When Ag3Au5S4 (P-1) is calculated with r²SCAN+rVV10, the volume of the conventional unit cell (Z = 1) is 256.2 Å³ and the volume per atom is 21.35 Å³.
We ran DFT (r2SCAN) on BePaCSb (P4/nmm) and found that its volume of the conventional unit cell is 149.4 Å³ and its number of formula units Z is 2.
We ran r²SCAN+rVV10 on WRuNi2 intermetallic (I4/mmm) and found that its volume of the conventional unit cell (Z = 2) is 99.03 Å³.
When LaAsO3 (R3m) is calculated with DFT (PBEsol), the volume of the conventional unit cell (hexagonal axes) is 299.0 Å³ and the number of formula units Z is 3.
We ran DFT (r2SCAN) on La12Ni6Ag intermetallic (Im-3) and found that its volume of the conventional unit cell (Z = 2) is 1045 Å³ and its volume per atom is 27.51 Å³.
When In2ZnSeS3 (Cm) is calculated with DFT (PBEsol), the volume of the conventional unit cell is 338.5 Å³ and the number of formula units Z is 2.
We ran r²SCAN+D4 on I6BrCl (P1) and found that its volume of the conventional unit cell is 320.6 Å³ and its number of formula units Z is 1.
We ran r²SCAN+rVV10 on SiN2 (Pa-3) and found that its volume of the conventional unit cell is 87.24 Å³ and its number of atoms in the cell is 12.
We ran optB86b-vdW on Sn2Te3 (P-3m1) and found that its volume of the conventional unit cell is 158.8 Å³, its number of atoms in the cell is 5 and its volume per atom is 31.76 Å³.
We ran PET-OMat-S+D3(BJ) (machine-learned potential) on BiSeI (bismuth selenoiodide) (P2_1/m) and found that its volume of the conventional unit cell (Z = 2) is 207.4 Å³.
When CMo2 (P-3m1) is calculated with DFT (r2SCAN), the volume of the conventional unit cell (3 atoms) is 37.47 Å³ and the volume per atom is 12.49 Å³.
We ran PET-OMat-S (machine-learned potential) on the calcium potassium selenide CaK2Se2 (P-3m1) and found that its volume of the conventional unit cell (5 atoms) is 162.7 Å³ and its volume per atom is 32.54 Å³.
When the tin carbide Sn3C (P-3m1) is calculated with DFT (PBEsol), the volume of the conventional unit cell (8 atoms) is 184.0 Å³.
We ran DFT (r2SCAN) on the lithium yttrium plutonium sulfide Li4YPu3S8 (R-3m) and found that its volume of the conventional unit cell (hexagonal axes, 48 atoms) is 1020 Å³ and its volume per atom is 21.24 Å³.
When the barium niobium ruthenium oxide Ba2NbRuO6 (Fm-3m) is calculated with DFT (PBE), the volume of the conventional unit cell is 540.2 Å³, the number of atoms in the cell is 40 and the volume per atom is 13.50 Å³.
We ran DFT (r2SCAN) on YSi2NbO8 (I-4) and found that its volume of the conventional unit cell (24 atoms) is 239.4 Å³ and its volume per atom is 9.974 Å³.